Calculated properties

InCdCsBr6 (P312, no. 149) by r²SCAN+rVV10 shifted to the HSE06 gap => refractive index at 589 nm (E ⊥ c) 1.84, refractive index along the c axis at 589 nm 1.83
In2Zr (Pnma, no. 62) by r2SCAN meta-GGA => Vzz at the Zr nucleus -2.36 ×10²¹ V/m², zirconium electric field gradient (EFG) asymmetry parameter 0.98, modulus of the zirconium nuclear quadrupole coupling e²Qq/h 10.1 MHz, highest zero-field quadrupole resonance frequency of the Zr nuclei 2.67 MHz
Pnma Sb2Se3 (101) with a P4/mmm TiAlN2 (001) [rock salt (100)] overlayer by r²SCAN+rVV10 (remark: this method failed a lab check: work of separation) => work per unit area to separate the interface into two free surfaces 1.16 J m⁻²
ZnCdSe2(112) surface (P-4m2, no. 115) by the study of adsorption in HSE06 (starting from r²SCAN+rVV10's structures) => energy of adsorption of CO from the Heyd–Scuseria–Ernzerhof (HSE06) functional -0.18 eV
Ir2Rh (I4/mmm, no. 139) by r2SCAN meta-GGA => C11 659 GPa, C12 153 GPa, C13 229 GPa, C33 565 GPa, C44 245 GPa, C66 172 GPa
CaMgSi (Pnma) by r²SCANh => formation energy per atom -0.51 eV per atom
Na3Li2AtO6 (C2/m) by r2SCAN meta-GGA => calculated VBM–CBM gap 1.76 eV
MoHf2B2 (Immm, no. 71) by r2SCAN meta-GGA => calculated band gap including spin-orbit coupling 0.00 eV